{"compound": "MgZr2Rh4Zn", "space_group": "R-3m", "method": "r²SCAN", "unit cell volume (hexagonal axes) [Å³]": 377.3, "number of atoms in the cell": 24, "volume per atom [Å³]": 15.72}
{"compound": "MgHgZn3Se5", "space_group": "R3m", "method": "PET-MAD-S 1.6 (machine-learned potential)", "unit cell volume (hexagonal axes) [Å³]": 742.7, "number of formula units Z": 3, "volume per atom [Å³]": 24.76}
{"compound": "MgZrTiO5", "space_group": "Cmc21", "method": "r²SCAN", "unit cell volume (Z = 4) [Å³]": 396.9}
{"compound": "ZrGe7O16", "space_group": "C2", "method": "HSE06", "unit cell volume [Å³]": 820.3, "number of atoms in the cell": 48}